| Compound | Space group | Case | Functional | Remark | Result |
|---|---|---|---|---|---|
| GdRhSi | Pnma | - | r2SCAN meta-GGA | - | d ln M/d ln V 0.00; inverse volume compressibility 117 GPa |
| titanium digermanide | P6222 | - | r2SCAN meta-GGA | - | pressure coefficient of the highest-frequency mode 3.9 cm-1/GPa; Grüneisen parameter of the highest-frequency mode 1.72; minimum Grüneisen coefficient of vibrational modes with wavenumbers of at least 50 cm-1 0.7; elastic bulk modulus 124 GPa |
| AlFe2Ge | P4/mmm | - | r2SCAN meta-GGA | - | dNN(Fe–Al) 2.52 Å; dNN(Fe–Ge) 2.52 Å |
| PdAg2Cs3Br9 | P-3m1 | - | r²SCAN+rVV10 | - | unscreened plasma energy of the conduction electrons 1.62 eV; lowest plasmon energy 2.25 eV; extent of the optically clear region above the plasmon energy 0.00 eV; −Re(ε)/Im(ε) at a wavelength of 633 nm 0.47; opaque-surface solar absorptance α_sol 65 %; luminous transmittance of a 10 nm thick film 81 % |
| ZrOS | P213 | O on S's site, in the growth that favours it most | r²SCAN with HSE06 band edges | - | defect formation energy at mid-gap 1.29 eV |
| C18H12CuN2O2 | P21/c | - | r²SCAN+rVV10 shifted to the HSE06 gap | - | theoretical absorption onset relative to the band gap 0.12 eV; α at 589 nm (direct transitions only) 0.00 per μm; photovoltaic efficiency limit of a 0.5 μm film from direct optical transitions 14.6 % |
| BaSeS | Cccm | - | r²SCAN+rVV10 | - | bulk modulus divided by modulus of rigidity 2.12; longitudinal wave speed cL 4.02 km s⁻¹; transverse acoustic velocity 2.16 km s⁻¹; vm 2.41 km s⁻¹; Debye temperature TD 230 K; minimum lattice thermal conductivity 0.47 W/m·K |
| Mn2Nb | Fd-3m | - | r2SCAN meta-GGA | - | density of states at the Fermi energy 1.12 per eV per atom |
| Ir6ZrMg5 | Cmmm | - | r2SCAN meta-GGA | - | L* (CIELAB colour) 78; redness (a*) -1; colour coordinate b* 2; chroma (C*ab) 3 |
| CdAg2GeTeSe3 | Cm | hole carriers | r²SCAN + SOC | The undoped crystal's own electrons and holes change the coefficient by 10 μV/K or more up to 10¹⁸ per cm³ at 300 K, up to 10¹⁹ at 600 K and up to 10²⁰ at 900 K, and the second set's often at heavier doping and lower temperature too. Those values, of which some even have their sign reversed, hang on the gap, and on giving electrons and holes the same relaxation time. r2SCAN usually makes a gap too narrow. HSE06 gives these bands a gap of 0.65 eV | maximum power factor divided by relaxation time at 300 K 13 ×10¹⁰ W/(m K² s); maximum power factor divided by relaxation time at 600 K 31 ×10¹⁰ W/(m K² s); maximum power factor divided by relaxation time at 900 K 46 ×10¹⁰ W/(m K² s) |
| ZnV3C2 | P63/mmc | - | r2SCAN meta-GGA | - | net spin moment 0.0 μB/atom |
| Al4Ru3Ni | Pmmm | - | r2SCAN meta-GGA | - | number of electrons in occupied 3d states per Ni atom 8.9; occupied Ni 3d band centre relative to EF -1.84 eV; number of electrons in occupied 4d states per Ru atom 7.7; occupied Ru 4d band centre relative to EF -2.15 eV; number of electrons in occupied 3p states per Al atom 2.0; occupied Al 3p band centre relative to EF -3.83 eV |
| Rh4FeMg3 | Pmmm | - | r2SCAN meta-GGA | - | worst-axis resistivity scaling figure of merit ρ0 × λ 44.8 ×10⁻¹⁶ Ω m² |
| YKTeS | R3m | - | r²SCAN + SOC | - | SOC-induced valence-band spin splitting 0.00 meV; spin-splitting energy ΔE (CB) 0.00 meV; conduction band spin splitting parameter αc 0.08 eV Å |
| PaP2O7 | P212121 | - | r2SCAN meta-GGA | - | net spin moment 0.1 μB/atom |
| Sr3Cu2Al7 | R-3m | - | r2SCAN meta-GGA | - | modulus of rigidity 46.3 GPa; elastic modulus 112 GPa; transverse contraction ratio 0.21; theoretical density 3.86 g/cm³; inverse volume compressibility 63.0 GPa; universal anisotropy 0.05 |
| non-crystalline La18.18Hf18.18O63.64 (at.%) | - | N_i center, mean over sites | HSE06 hybrid DFT | this method failed its lab check; a learned potential made the glass | transition level (-3/0) above Ev 2.73 eV; transition level (-3/0) below Ec 2.60 eV |
| PdPt2Ga2 | C2/m | - | r2SCAN meta-GGA | - | formation energy -0.6 eV per atom |
| Pb3Th | Pm-3m | - | r2SCAN meta-GGA | - | K0 64 GPa |
| CoNi2TeO6 | R3 | at 600 K | r²SCAN+U | - | κph 5.1 W/m·K; lattice thermal conductivity κl in the absence of isotopic disorder 5.1 W/m·K; phonon thermal conductivity κph in grains of size 100 nm 3.6 W/m·K; lattice thermal diffusivity 1.4 mm²/s; CV/V 3.63 MJ/(m³ K); specific-heat-weighted anharmonic phonon linewidth in percent of frequency 3.2 |
| BiMg2O6P | Pnma | - | r2SCAN meta-GGA | - | pressure coefficient of the highest-frequency mode 5.1 cm-1/GPa; Grüneisen parameter of the highest-frequency mode 0.42; minimum Grüneisen coefficient of vibrational modes with wavenumbers of at least 50 cm-1 -4.2; elastic bulk modulus 95 GPa |
| orthorhombic CaTi2O4(001) deposited on cubic lead selenide (100) | - | - | r²SCAN+rVV10 | - | minimum interfacial distance 2.96 Å |
| PdRb2F3Cl | Amm2 | - | HSE06 hybrid DFT | doubtful | hole effective mass (harmonic mean over directions) 2.322 m_0 |
| Zr4TiGa | P4/mmm | - | HSE06 hybrid DFT | - | theoretical energy band gap 0.0 eV |
| Sn2Au2PtGe2 | C2/m | - | r2SCAN meta-GGA | - | average Bader volume per Pt atom 22.2 Å3; average Bader volume per Au atom 23.3 Å3; average Bader volume per Sn atom 20.1 Å3; average Bader volume per Ge atom 17.9 Å3 |
| ordered Ta1.8Nb0.2O5 | I-4 | - | r2SCAN meta-GGA | signs depend on the cell's orientation | piezoelectric modulus e14 -0.01 C/m²; piezoelectric modulus e15 -0.09 C/m²; piezoelectric modulus e31 -0.05 C/m²; piezoelectric modulus e36 -0.09 C/m² |
| La2RhPd3Al4 | P-4m2 | - | r2SCAN meta-GGA | - | number of electrons in occupied 5d states per La atom 2.1; occupied La 5d band centre relative to EF -2.41 eV; number of electrons in occupied 4f states per La atom 0.2; occupied La 4f band centre relative to EF -1.96 eV; number of electrons in occupied 4d states per Rh atom 8.5; occupied Rh 4d band centre relative to EF -2.70 eV |
| wurtzite-derived Mg2SbN3 | Cmc21 | - | HSE06 hybrid DFT | without LO-TO splitting | highest phonon wavenumber at q = 0 (without LO–TO splitting) 759 1/cm |
| Ta2CoMg2O8 | C2/c | at 600 K | r²SCAN+U | - | median phonon mean free path for heat conduction 15 nm; median phonon group velocity (heat-carrying modes) 2.7 km s⁻¹; median phonon lifetime (heat-carrying modes) 5.4 ps |
| AlPt5Zr | P4/mmm | - | r2SCAN meta-GGA | - | modulus of rigidity 92.9 GPa; elastic modulus 243 GPa; transverse contraction ratio 0.31; theoretical density 16 g/cm³; inverse volume compressibility 211 GPa; universal anisotropy 0.23 |
| ordered K3AuI1.5Cl0.5 | C2/m | - | r²SCAN+rVV10 | - | energy above the convex hull 58 meV per atom; E_coh per atom 2.83 eV per atom; theoretical density 3.78 g/cm³; SOC-corrected formation energy -1.229 eV per atom |
| ScGeSbO6 | P42nm | N_O center, site 4c at 0.18 0.18 0.49 | r²SCAN with HSE06 band edges | - | N_unpaired (q = 0) 1; N_unpaired (q = -1) 0.00 |